Calculated properties

| Compound | Symmetry | Case | Method | Remark | Result |
|---|---|---|---|---|---|
| Nb6InS8 | P3 | - | r2SCAN meta-GGA | - | density of states within about 0.4 eV of the Fermi level 0.291 states/eV per atom; shear modulus (Hill average) 63.81 GPa; Young's modulus (Hill average) 157.6 GPa; elastic constant C11 160.9 GPa; elastic constant C12 52.66 GPa; elastic constant C13 61.05 GPa |
| UCo2Ni2In | P-4m2 | - | r2SCAN meta-GGA | - | density of states within about 0.4 eV of the Fermi level 1.071 states/eV per atom; energy relative to the Imm2 order -3.009 meV/atom |
| YAu2GaAl | P4/nmm | V_{Ga}× center, 30-atom cell | AM05 | - | density of states within about 0.4 eV of the Fermi level 0.466 states/eV per atom |
| TaSn3S4Se4 | P3m1 | - | DFT-LDA | - | density of states within about 0.4 eV of the Fermi level 0.478 states/eV per atom |
| TiRu3O8 | P2/m | - | mBEEF | - | density of states within about 0.4 eV of the Fermi level 0.547 states/eV per atom |
| Fe2Ni9As | P4/mmm | - | DFT-LDA | - | density of states within about 0.4 eV of the Fermi level 0.914 states/eV per atom; spin polarisation near the Fermi level -43.97 %; largest spin moment on one atom 2.837 μB |
| AlTeS | P21/c | - | PBEsol+D3(BJ) | doubtful | density of states within about 0.4 eV of the Fermi level 0.191 states/eV per atom |
| Mo4Al3 | I4/mmm | V_{Mo}× center (next to 6 Al and 8 Mo), 35-atom cell | DFT (PBEsol) | - | density of states within about 0.4 eV of the Fermi level 0.601 states/eV per atom |
| Mo3ReS6Se2 | Imm2 | - | HISS | - | density of states within about 0.4 eV of the Fermi level 0.174 states/eV per atom |
| YCuP | I41md | - | DFT (PBEsol) | - | density of states within about 0.4 eV of the Fermi level 0.417 states/eV per atom |
| La8PtPd5 | I-4 | - | v2-sregTM | - | density of states within about 0.4 eV of the Fermi level 1.009 states/eV per atom |
| Ca2Cu4Si3P | P4mm | V_{Cu}× center (next to 2 P and 2 Si), 30-atom cell | r²SCAN+D3(BJ) | - | density of states within about 0.4 eV of the Fermi level 0.266 states/eV per atom |
| AgPt | P4/mmm | 1 + 1 superlattice | HSEsol+SOC | - | density of states within about 0.4 eV of the Fermi level 0.469 states/eV per atom |
| ZrCoNi6 | P4/mmm | - | DFT-LDA | - | density of states within about 0.4 eV of the Fermi level 1.107 states/eV per atom; spin polarisation near the Fermi level -51.66 %; largest spin moment on one atom 1.756 μB; magnetocrystalline anisotropy (positive for an easy axis) -0.060 meV/atom; magnetocrystalline anisotropy per volume (positive for an easy axis) -0.865 MJ/m³; orbital moment of the most magnetic element 0.134 μB |
| Ti3FeIr2 | P4/mmm | Mg_{Ti} center (13-fold site), 16.7% Mg | HSE06 hybrid DFT | - | density of states within about 0.4 eV of the Fermi level 0.440 states/eV per atom |
| HfZr4NbN6 | P3m1 | - | HSE06 hybrid DFT | - | density of states within about 0.4 eV of the Fermi level 0.280 states/eV per atom |